DFT results

Calculations on monoclinic ordered BaGa₂Se₁.₅S₀.₅Te₂ in #6 with DFT-PBEsol (remark: doubtful) yield an average electronic part of the relative permittivity of 7.559 and a n_∞ (orientational average) of 2.749. With AM05, we obtain for NaAlPH in P63mc (at 5 GPa) an average electronic part of the relative permittivity of 6.091, a n_∞ (orientational average) of 2.468 and a birefringence Δn (n_e − n_o) of -0.387. With DFT (r2SCAN), we obtain for AgZn2GaS4 in I-42m an average electronic part of the relative permittivity of 5.850, a n_∞ (orientational average) of 2.419 and a birefringence Δn (n_e − n_o) of -0.020. Calculations on cubic ordered Al₀.₇₅In₀.₂₅N in #215 with DFT (r2SCAN) yield an average electronic part of the relative permittivity of 4.882, a n_∞ (orientational average) of 2.209 and a birefringence Δn (n_e − n_o) of 0.000.